Simulation summary

| compound | symmetry | functional | result |
|---|---|---|---|
| In5As2Sb3 | R3m | DFT (r2SCAN) | volume of the conventional unit cell (hexagonal axes) 975.1 Å³; number of formula units Z 3 |
| BaB2SnO6 | R-3 | MACE-MPA-0 (machine-learned potential) | unit-cell volume (hexagonal axes, Z = 3) 401.2 Å³; volume per atom 13.37 Å³ |
| ordered BaS0.25Se0.75 | Cmmm | DFT (r2SCAN) | unit cell volume (16 atoms) 572.3 Å³ |
| Nb3V3Mo6Si4 | P1 | PET-MAD-S 1.6 (machine-learned potential) | cell volume V 233.1 Å³; number of formula units Z 1 |